Calculated properties

Ba3P2O2Te6 (P-3m1) by MACE-MPA-0 (machine-learned potential) => elastic stiffness constant C11 16.99 GPa, elastic stiffness constant C12 29.44 GPa, elastic stiffness constant C13 18.37 GPa, elastic stiffness constant C33 74.07 GPa, elastic stiffness constant C44 -12.86 GPa
BaSrGa2Ge2 (P4mm) by SevenNet-0 (machine-learned potential) => elastic stiffness constant C11 28.97 GPa, elastic stiffness constant C12 25.99 GPa, elastic stiffness constant C13 17.59 GPa, elastic stiffness constant C33 35.65 GPa, elastic stiffness constant C44 -3.06 GPa